DFT results

Within HSE06, the Ag_i defect in AgCu2PS4 (I-42m, No. 121) is found to have a (−/+) charge transition level above the VBM of 1.84 eV and a (−/+) charge transition level below the CBM of 0.69 eV.
Rb2PaF7(20-1) (C2/c, No. 15) (half a layer of F termination above half a layer of F and F) was studied in r2SCAN, where its surface energy per unit area equals 0.2 J/m².
CaSc2S4 (Pnma, No. 62) (for T = 300 K) was studied in r2SCAN, where its lattice thermal conductivity along the a axis equals 2.0 W m⁻¹ K⁻¹, its b-axis lattice thermal conductivity equals 5.5 W m⁻¹ K⁻¹ and its phonon thermal conductivity parallel to c equals 2.8 W m⁻¹ K⁻¹.
Within PBEsol, Sr2AlNbO6 (Fm-3m, No. 225) is found to have a calculated Eg^dir of 3.055 eV.